First-principles data

Within r2SCAN meta-GGA, tetragonal Ba2ZnN2 (space group I4/mmm) is found to have a conventional cell volume of 225.0 Å³ and a number of formula units Z of 2.
HfTiTaN3 (space group P-3m1) was studied in r2SCAN meta-GGA, where its conventional cell volume (12 atoms) equals 127.2 Å³.
Within r2SCAN meta-GGA, monoclinic Ag3ZrF7 (space group Cm) is found to have a conventional cell volume (22 atoms) of 319.7 Å³ and a volume per atom of 14.53 Å³.
Within r2SCAN meta-GGA, tetragonal Ti3NbMoAl (space group I4/mmm) is found to have a conventional cell volume (Z = 4) of 396.2 Å³ and a volume per atom of 16.51 Å³.
tetragonal MoTi3C4 (space group I4/mmm) was studied in mBEEF, where its conventional cell volume (Z = 2) equals 160.2 Å³.
tetragonal BeZn2CdTe4 (space group P-42m) was studied in PET-OMAD-S+D3(BJ) (machine-learned potential), where its conventional cell volume (Z = 1) equals 214.8 Å³.
Within r2SCAN meta-GGA, tetragonal Pt4Ag (space group I4/mmm) is found to have a conventional cell volume (10 atoms) of 156.5 Å³.
orthorhombic Sr3Fe2O6 (space group Imm2) was studied in r2SCAN+U, where its conventional cell volume equals 301.4 Å³, its number of formula units Z equals 2 and its volume per atom equals 13.70 Å³.